Simulation summary

Task: estimate the r2SCAN+rVV10 result for Yb(OH)2Cl [P21/m] (at 300 K).
Answer: a-axis κ_ph within one 100 nm crystallite 3.4 W/m·K, lattice thermal conductivity along the b axis within a single 100 nm grain 5.8 W/m·K and phonon thermal conductivity in the c direction inside one 100 nm grain 1.9 W/m·K